Simulation summary

* monoclinic Ba6Ag3N in P21/c, #14: r2SCAN average Bader volume of Ba 35.9 Å3, average Bader volume of Ag 49.8 Å3, average Bader volume of N 21.1 Å3
* tetragonal ScZr2Pd2 in P4/mbm, #127: r2SCAN average Bader volume of Sc 14.7 Å3, average Bader volume of Zr 16.6 Å3, average Bader volume of Pd 25.6 Å3
* rhombohedral Y2GeSe in R-3m, #166: r2SCAN+rVV10 average Bader volume of Y 16.1 Å3, average Bader volume of Ge 34.1 Å3, average Bader volume of Se 33.0 Å3
* tetragonal Sc2IrPd3Ge4 in P-4m2, #115: r2SCAN average Bader volume of Sc 12.2 Å3, average Bader volume of Pd 20.2 Å3, average Bader volume of Ir 20.5 Å3, average Bader volume of Ge 16.6 Å3
* tetragonal CsSb4F13 in I-4, #82: r2SCAN average Bader volume of Cs 35.3 Å3, average Bader volume of Sb 18.5 Å3, average Bader volume of F 15.5 Å3
* orthorhombic Sc5Ru6Sn in Cmmm, #65: r2SCAN average Bader volume of Sc 9.9 Å3, average Bader volume of Ru 21.5 Å3, average Bader volume of Sn 17.0 Å3
* triclinic C11H6F5NO2 in P-1, #2: r2SCAN+rVV10 average Bader volume of C 8.4 Å3, average Bader volume of H 5.5 Å3, average Bader volume of O 15.9 Å3, average Bader volume of N 10.9 Å3, average Bader volume of F 14.6 Å3
* cubic Dy4RhCd in F-43m, #216: r2SCAN average Bader volume of Dy 22.7 Å3, average Bader volume of Rh 31.2 Å3, average Bader volume of Cd 31.9 Å3
* La3Pt8Ga3 in C2/m: r2SCAN average Bader volume of La 19.8 Å3, average Bader volume of Pt 22.0 Å3, average Bader volume of Ga 12.9 Å3
* (O2)Zn2F6 in P2/c: r2SCAN+rVV10 average Bader volume of Zn 8.0 Å3, average Bader volume of O 13.3 Å3, average Bader volume of F 15.0 Å3
* cubic ZrNiIrIn in F-43m, #216: r2SCAN average Bader volume of Zr 12.9 Å3, average Bader volume of Ni 14.3 Å3, average Bader volume of Ir 22.9 Å3, average Bader volume of In 15.9 Å3
* cubic V4SiSe4S4 in F-43m, #216: r2SCAN average Bader volume of V 9.8 Å3, average Bader volume of Si 9.6 Å3, average Bader volume of Se 27.0 Å3, average Bader volume of S 24.7 Å3
* monoclinic Ca2MnSbO6 in P21/m, #11: r2SCAN+U average Bader volume of Ca 11.4 Å3, average Bader volume of Mn 8.1 Å3, average Bader volume of Sb 8.7 Å3, average Bader volume of O 13.0 Å3
* rhombohedral Zr6AlO in R-3, #148: r2SCAN average Bader volume of Zr 20.5 Å3, average Bader volume of Al 24.7 Å3, average Bader volume of O 10.6 Å3
* triclinic CrO(PO4) in P-1, #2: r2SCAN+U average Bader volume of Cr 6.8 Å3, average Bader volume of P 2.7 Å3, average Bader volume of O 14.6 Å3
* monoclinic Ca4Sn5Ge2 in P2/m, #10: r2SCAN average Bader volume of Ca 15.3 Å3, average Bader volume of Sn 35.9 Å3, average Bader volume of Ge 29.4 Å3
* cubic Ba4YCu3O9 in Pm-3n, #223: r2SCAN average Bader volume of Ba 23.2 Å3, average Bader volume of Y 11.4 Å3, average Bader volume of Cu 12.9 Å3, average Bader volume of O 13.3 Å3
* MgNb2Rh3Bi3 in Cc: r2SCAN average Bader volume of Mg 6.4 Å3, average Bader volume of Nb 16.2 Å3, average Bader volume of Rh 22.4 Å3, average Bader volume of Bi 27.4 Å3
* monoclinic Cs2Na2BaF7 in C2/m, #12: r2SCAN average Bader volume of Cs 35.2 Å3, average Bader volume of Na 7.6 Å3, average Bader volume of Ba 22.8 Å3, average Bader volume of F 15.6 Å3
* triclinic NaCu2TeCl8 in P-1, #2: r2SCAN+U+rVV10 average Bader volume of Na 9.3 Å3, average Bader volume of Cu 13.8 Å3, average Bader volume of Te 17.2 Å3, average Bader volume of Cl 29.7 Å3
* orthorhombic BaYFeO4 in Pnma, #62: r2SCAN+U average Bader volume of Ba 22.3 Å3, average Bader volume of Y 12.1 Å3, average Bader volume of Fe 8.0 Å3, average Bader volume of O 13.5 Å3
* As in Pm-3m: r2SCAN average Bader volume of As 19.8 Å3
* BaMn2As2 in I4/mmm: r2SCAN average Bader volume of Ba 27.6 Å3, average Bader volume of Mn 14.1 Å3, average Bader volume of As 30.5 Å3
* Sr8Pd3Pt2 in Cmmm: r2SCAN average Bader volume of Sr 22.7 Å3, average Bader volume of Pd 40.6 Å3, average Bader volume of Pt 50.0 Å3